{"compound": "PdCs2F6", "space_group": "P-3m1", "system": "at 5 GPa", "method": "r²SCAN", "remark": "without LO-TO splitting", "top optical phonon [cm⁻¹]": 597}
{"compound": "PdNbGe", "space_group": "I4mm", "method": "SevenNet-l3i5 (machine-learned potential)", "remark": "doubtful: it relaxed to a cell whose proportions differ from the given one's by over 8%", "lowest optical phonon at the zone centre (negative if imaginary) [cm⁻¹]": 119.9}
{"compound": "Cd2PbBr6", "space_group": "C2/m", "method": "r2SCAN+rVV10", "mean Bader basin volume (Pb) [Å³]": 24.9, "mean Bader basin volume (Cd) [Å³]": 17.1, "mean Bader basin volume (Br) [Å³]": 36.3}
{"compound": "Bi3GaK6", "space_group": "P21/m", "method": "r2SCAN+rVV10", "mean Bader basin volume (K) [Å³]": 25.5, "mean Bader basin volume (Ga) [Å³]": 28.2, "mean Bader basin volume (Bi) [Å³]": 66.1}
{"compound": "MoMnTlF6", "space_group": "P-31c", "method": "r2SCAN+U", "field gradient Vzz (Tl) [×10²¹ V/m²]": -5.25, "field gradient's asymmetry (Tl)": 0.00, "field gradient Vzz (Mn) [×10²¹ V/m²]": 2.35, "field gradient's asymmetry (Mn)": 0.00, "quadrupole coupling size (Mn) [MHz]": 18.8, "highest NQR line (Mn) [MHz]": 5.63}
{"compound": "La3NbO7", "space_group": "Pnma", "system": "(100) surface, ending in half a plane of O over LaNb, half a plane of O, La4O6 and 4 O", "method": "r²SCAN", "outer atoms move out from slab middle (O) [Å]": -0.12}
{"compound": "TiZnY2O6", "space_group": "P21/c", "method": "r²SCAN", "field gradient Vzz (Y) [×10²¹ V/m²]": -8.11, "field gradient's asymmetry (Y)": 0.56, "field gradient Vzz (Zn) [×10²¹ V/m²]": 1.06, "field gradient's asymmetry (Zn)": 0.51, "quadrupole coupling size (Zn) [MHz]": 3.13, "highest NQR line (Zn) [MHz]": 0.898}
{"compound": "NiGd", "space_group": "Cmcm", "method": "GGA-PBEsol", "mean spin polarisation of a current that phonons alone scatter [%]": -13, "largest spin polarisation along any direction of a current that phonons alone scatter [%]": 18, "size of the mean spin polarisation of a current that phonons alone scatter [%]": 13, "phonon-limited resistivity at 300 K along the best direction [μΩ cm]": 16.43}